Cd$_4$Mg$_2$SeTe$_5$ [Cm]; DFT (PBEsol); calculated band gap 1.0 eV
intermetallic SrAg$_5$ [P6/mmm]; HISS; softest optical mode frequency at q = 0 (negative if unstable) 48.24 1/cm
intermetallic NbWIr$_6$ [P4/mmm]; r2SCAN meta-GGA; plasma frequency ω$_p$ 5.59 eV; RMS Fermi velocity 6.73 ×10⁵ m/s; ρ$_{0λ}$ product 11.2 ×10⁻¹⁶ Ω m²
Na2CdCoO4 [I-4]; r²SCAN+U; energy above the hull (EAH) 109 meV/atom; mass density 4.52 g/cc
TaPdTe$_4$ (tantalum palladium telluride) [Cm], under biaxial strain of +1% in the (100) plane, other dimensions fixed; rev-vdW-DF2; average DOS within approximately ±0.2 eV of the Fermi level 0.554 states/eV per atom; total energy per atom referenced to zero strain 1.994 meV/atom; half-trace of the in-plane stress tensor (compression negative) 1.197 GPa
amorphous B53P26Si21 oxide; r2SCAN meta-GGA (remark: a learned potential made the glass); DC dielectric constant 4.16
TlEu$_2$Br$_6$ (thallium europium bromide) [P$\bar{3}$1m]; HSE06 hybrid DFT; calculated band gap 0.0 eV
LaPtGa$_2$Si (lanthanum platinum gallium silicide) [I4mm]; r2SCAN meta-GGA; main component V$_{zz}$ of the EFG tensor at La 6.25 ×10²¹ V/m²; asymmetry parameter of the electric field gradient at La 0.00; magnitude of e²qQ/h at the La site 31.1 MHz; highest pure quadrupole resonance frequency of lanthanum 6.67 MHz; main component V$_{zz}$ of the EFG tensor at Ga 10.2 ×10²¹ V/m²; asymmetry parameter of the electric field gradient at Ga 0.04
intermetallic Mg$_4$NbRh$_5$ [P4/mmm]; r2SCAN meta-GGA; plasma frequency ω$_p$ 3.87 eV; RMS Fermi velocity 4.48 ×10⁵ m/s; ρ$_{0λ}$ product 16.1 ×10⁻¹⁶ Ω m²; ω$_p$,min 3.14 eV; max. plasma freq. 4.18 eV; ρλ product along the best axis 14.0 ×10⁻¹⁶ Ω m²
Rh$_3$PdB$_2$ (rhodium palladium boride) [C2/m]; r2SCAN meta-GGA; CIE 1976 lightness 80; CIELAB a* 2; b* 7; CIELAB chroma C* 7
AgNiCo$_2$F$_8$ (silver nickel cobalt fluoride) [Cmmm]; r²SCAN+U (remark: elastically unstable); stiffness coefficient c$_{44}$ 25.3 GPa; stiffness coefficient c$_{55}$ -10.7 GPa; stiffness coefficient c$_{66}$ 11.7 GPa
intermetallic Ba$_2$Ir$_2$Zn [Immm]; r2SCAN meta-GGA; formation energy from the elements -0.3 eV atom⁻¹
intermetallic Sr$_5$In$_2$Al$_3$Sn [P$\bar{6}$m2]; r2SCAN meta-GGA; bulk modulus 38 GPa
intermetallic Ni$_5$Pt [P$\bar{6}$2m]; r²SCAN+SOC; magnetocrystalline anisotropy energy per unit volume -7.38 MJ/m³; magneto-crystalline anisotropy energy E$_{MCA}$ -0.63 meV per magnetic atom; spin-only saturation magnetization μ₀M_s 0.70 T
K₂NaRhF₆ [Fm-3m]; r²SCAN shifted to the HSE06 gap; energy at which direct absorption first reaches 10 per micrometre 8.00 eV; direct absorption coefficient at 589 nm 0.00 per μm; photovoltaic efficiency limit of a 0.5 μm film from direct optical transitions 0.0 %
Ag3FeF8 [P1]; PBEsol+U (remark: signs depend on the cell's orientation); piezoelectric stress coefficient e$_{11}$ -0.01 C/m2; piezoelectric stress coefficient e$_{12}$ 0.02 C/m2; piezoelectric stress coefficient e$_{13}$ -0.01 C/m2; piezoelectric stress coefficient e$_{14}$ -0.01 C/m2; piezoelectric stress coefficient e$_{15}$ 0.00 C/m2; piezoelectric stress coefficient e$_{16}$ 0.02 C/m2
intermetallic CoRh$_3$Cu$_4$Al$_8$ [Imm2], -0.75% biaxial strain parallel to (001); r2SCAN meta-GGA; lattice parameter along the a axis 5.014 Å; unit-cell parameter b 7.956 Å; c lattice constant 10.25 Å; mass density 6.801 g/cc; average nearest-neighbor distance ⟨d$_{NN}$⟩ 2.504 Å; shortest Cu nearest-neighbour distance 2.496 Å
Cs2CaCl2I2 [I4/mmm]; r2SCAN meta-GGA; hole effective mass (harmonic mean over directions) 1.309 m_0
Rh$_3$Bi$_2$As (rhodium bismuth arsenide) [Cmc2$_1$]; r2SCAN meta-GGA; plasma frequency ω$_p$ 2.26 eV; RMS Fermi velocity 2.61 ×10⁵ m/s; ρ$_{0λ}$ product 27.9 ×10⁻¹⁶ Ω m²; ω$_p$,min 1.98 eV; max. plasma freq. 2.60 eV; ρλ product along the best axis 22.0 ×10⁻¹⁶ Ω m²
VNi$_6$Sb (vanadium nickel antimonide) [P4/mmm]; r2SCAN meta-GGA; average volume per atom 12 A^3/atom
intermetallic CaCdPb [P$\bar{6}$2m], holes in the valence band; HSE06+SOC; thermoelectric power at 600 K and a carrier density of 1e+18 cm⁻³ -49 μV K⁻¹; thermoelectric power at 600 K and a carrier density of 1e+19 cm⁻³ -49 μV K⁻¹; thermoelectric power at 600 K and a carrier density of 1e+20 cm⁻³ -51 μV K⁻¹; thermoelectric power at 600 K and a carrier density of 1e+21 cm⁻³ -1 μV K⁻¹
In$_3$AsSe$_6$ [P$\bar{1}$], Se$_\text{i}$, in the growth regime where the defect forms most readily; r²SCAN+rVV10 with HSE06 band edges; E$_{form}$ at the VBM (q = +4) 1.16 eV; E$_{form}$ at the VBM (q = +3) 0.54 eV; E$_{form}$ at the VBM (q = +2) 0.22 eV; E$_{form}$ at the VBM (q = +1) 0.96 eV; E$_{form}$ at the VBM (q = 0) 0.83 eV; E$_{form}$ at the VBM (q = -1) 2.38 eV
C$_{22}$H$_{20}$CoN$_6$O$_{10}$ [P$\bar{1}$]; r²SCAN+rVV10; mean Bader basin volume V$_{Bader}$ of Co 9.4 Å³; mean Bader basin volume V$_{Bader}$ of C 8.9 Å³; mean Bader basin volume V$_{Bader}$ of O 16.6 Å³; mean Bader basin volume V$_{Bader}$ of N 13.7 Å³; mean Bader basin volume V$_{Bader}$ of H 4.4 Å³
cesium magnesium phosphate [Pnma]; r²SCAN+SOC; r²SCAN bandgap including SOC 5.29 eV